Calculated properties

CaBiO2I [#63] was studied in r²SCAN shifted to the HSE06 gap+SOC, where its refractive index na at 589 nm equals 2.36, its nb(589 nm) equals 2.23 and its real part of the refractive index for E ∥ c at 589 nm equals 2.35.